DFT results

Calculations on zinc-blende SiGe with GFN1-xTB (tight binding) yield a volume of the unit cell of 185.1 Å³, a number of formula units Z of 4 and a volume per atom of 23.14 Å³. Calculations on Ta4Pt4Si3Ge (Cm) with PBEsol yield a volume of the unit cell of 368.7 Å³, a number of formula units Z of 2 and a volume per atom of 15.36 Å³. Calculations on HfZr3S8 (P-43m) with SevenNet-0+D3(BJ) (machine-learned potential) yield a volume of the unit cell of 241.5 Å³ and a number of formula units Z of 1. With optB88-vdW, we obtain for alpha-Hf a volume of the unit cell (2 atoms) of 44.75 Å³ and a volume per atom of 22.37 Å³. With r2SCAN, we obtain for LiThFeH5 (Imm2) a volume of the unit cell of 155.2 Å³ and a number of atoms in the cell of 16. Calculations on BiSbTe3 (C2/m) with PET-OMat-S+D3(BJ) (machine-learned potential) yield a volume of the unit cell of 656.6 Å³ and a number of formula units Z of 4. With r2SCAN+rVV10, we obtain for Rb2CaCe2S6 (C2/m) a volume of the unit cell (Z = 2) of 667.0 Å³. Calculations on Li3Sb (Pm-3n) with r2SCAN yield a volume of the unit cell (Z = 2) of 143.6 Å³.